According to r2SCAN, K2OsO2Cl4 (space group I4/mmm) has an average QTAIM atomic volume of K of 21.3 Å3, an average QTAIM atomic volume of Os of 11.9 Å3, an average QTAIM atomic volume of O of 18.4 Å3 and an average QTAIM atomic volume of Cl of 30.2 Å3.

At the r2SCAN+rVV10 level, monoclinic C14H8Cl2N4O2 (space group C2/m, no. 12) shows an average QTAIM atomic volume of C of 9.1 Å3, an average QTAIM atomic volume of H of 6.1 Å3, an average QTAIM atomic volume of O of 14.3 Å3, an average QTAIM atomic volume of N of 16.3 Å3 and an average QTAIM atomic volume of Cl of 31.5 Å3.

According to r2SCAN, tetragonal Fe2WSi (space group P4/mmm, no. 123) has an average QTAIM atomic volume of Fe of 11.0 Å3, an average QTAIM atomic volume of W of 15.0 Å3 and an average QTAIM atomic volume of Si of 12.4 Å3.

According to r2SCAN+rVV10, orthorhombic GdThTe4 (space group Imm2, no. 44) has an average QTAIM atomic volume of Gd of 18.6 Å3, an average QTAIM atomic volume of Th of 23.1 Å3 and an average QTAIM atomic volume of Te of 37.0 Å3.

According to r2SCAN+rVV10, Ca2SnBi2 (space group P63/mmc) has an average QTAIM atomic volume of Ca of 16.6 Å3, an average QTAIM atomic volume of Sn of 32.1 Å3 and an average QTAIM atomic volume of Bi of 47.3 Å3.

According to r2SCAN+rVV10, Ba4RhNBr2 (space group P2/m) has an average QTAIM atomic volume of Ba of 28.3 Å3, an average QTAIM atomic volume of Rh of 34.7 Å3, an average QTAIM atomic volume of N of 22.8 Å3 and an average QTAIM atomic volume of Br of 40.1 Å3.

At the r2SCAN+rVV10 level, orthorhombic ordered Mg0.5Cd0.5Te (space group Amm2, no. 38) shows an average QTAIM atomic volume of Mg of 7.3 Å3, an average QTAIM atomic volume of Cd of 24.2 Å3 and an average QTAIM atomic volume of Te of 52.1 Å3.

At the r2SCAN level, monoclinic Na2Li3AuO4 (space group C2/m, no. 12) shows an average QTAIM atomic volume of Na of 8.5 Å3, an average QTAIM atomic volume of Li of 3.3 Å3, an average QTAIM atomic volume of Au of 23.4 Å3 and an average QTAIM atomic volume of O of 16.9 Å3.

At the r2SCAN level, orthorhombic Cu2AuZn (space group Pmm2, no. 25) shows an average QTAIM atomic volume of Cu of 11.9 Å3, an average QTAIM atomic volume of Au of 18.8 Å3 and an average QTAIM atomic volume of Zn of 11.6 Å3.

At the r2SCAN+rVV10 level, orthorhombic Cs2NaScBi2 (space group Ibam, no. 72) shows an average QTAIM atomic volume of Cs of 44.0 Å3, an average QTAIM atomic volume of Na of 11.2 Å3, an average QTAIM atomic volume of Sc of 14.8 Å3 and an average QTAIM atomic volume of Bi of 63.7 Å3.

According to r2SCAN+U, monoclinic Mn3Cr5O16 (space group Cm, no. 8) has an average QTAIM atomic volume of Mn of 6.8 Å3, an average QTAIM atomic volume of Cr of 6.9 Å3 and an average QTAIM atomic volume of O of 12.0 Å3.

According to r2SCAN+U+rVV10, monoclinic Tl3NiCl6 (space group P2_1/c, no. 14) has an average QTAIM atomic volume of Tl of 27.9 Å3, an average QTAIM atomic volume of Ni of 10.0 Å3 and an average QTAIM atomic volume of Cl of 27.8 Å3.

According to r2SCAN, orthorhombic CaPd4P2 (space group Cmmm, no. 65) has an average QTAIM atomic volume of Ca of 12.3 Å3, an average QTAIM atomic volume of Pd of 17.1 Å3 and an average QTAIM atomic volume of P of 15.8 Å3.

According to r2SCAN, orthorhombic LaSc3 (space group Imm2, no. 44) has an average QTAIM atomic volume of La of 35.0 Å3 and an average QTAIM atomic volume of Sc of 23.6 Å3.

According to r2SCAN, orthorhombic TiCo6Al5 (space group Cmmm, no. 65) has an average QTAIM atomic volume of Ti of 8.8 Å3, an average QTAIM atomic volume of Co of 17.4 Å3 and an average QTAIM atomic volume of Al of 5.4 Å3.

According to r2SCAN+rVV10, orthorhombic Ba2SnBi3 (space group Pnma, no. 62) has an average QTAIM atomic volume of Ba of 30.3 Å3, an average QTAIM atomic volume of Sn of 30.7 Å3 and an average QTAIM atomic volume of Bi of 43.5 Å3.

At the r2SCAN level, monoclinic CsNaBe2F6 (space group C2/c, no. 15) shows an average QTAIM atomic volume of Cs of 32.0 Å3, an average QTAIM atomic volume of Na of 8.9 Å3, an average QTAIM atomic volume of Be of 1.3 Å3 and an average QTAIM atomic volume of F of 16.0 Å3.

At the r2SCAN level, Ca3Pd4Al2 (space group C2/m) shows an average QTAIM atomic volume of Ca of 14.8 Å3, an average QTAIM atomic volume of Pd of 30.0 Å3 and an average QTAIM atomic volume of Al of 13.5 Å3.

According to r2SCAN+rVV10, monoclinic PdPaI6 (space group C2/m, no. 12) has an average QTAIM atomic volume of Pd of 21.0 Å3, an average QTAIM atomic volume of Pa of 20.8 Å3 and an average QTAIM atomic volume of I of 44.5 Å3.

At the r2SCAN level, tetragonal SrCa5 (space group P4/mmm, no. 123) shows an average QTAIM atomic volume of Sr of 34.7 Å3 and an average QTAIM atomic volume of Ca of 47.1 Å3.

According to r2SCAN, La2Ag3Al (space group Cm) has an average QTAIM atomic volume of La of 24.1 Å3, an average QTAIM atomic volume of Ag of 26.1 Å3 and an average QTAIM atomic volume of Al of 19.0 Å3.

According to r2SCAN+rVV10, trigonal BaYAu2Sb2 (space group P-3m1, no. 164) has an average QTAIM atomic volume of Ba of 28.4 Å3, an average QTAIM atomic volume of Y of 16.0 Å3, an average QTAIM atomic volume of Au of 28.3 Å3 and an average QTAIM atomic volume of Sb of 31.2 Å3.

According to r2SCAN+rVV10, rhombohedral Sr12As6N (space group R-3, no. 148) has an average QTAIM atomic volume of Sr of 24.1 Å3, an average QTAIM atomic volume of As of 50.6 Å3 and an average QTAIM atomic volume of N of 37.5 Å3.

At the r2SCAN level, MnPdCuAu (space group I-4m2) shows an average QTAIM atomic volume of Mn of 10.7 Å3, an average QTAIM atomic volume of Pd of 16.6 Å3, an average QTAIM atomic volume of Cu of 11.9 Å3 and an average QTAIM atomic volume of Au of 19.2 Å3.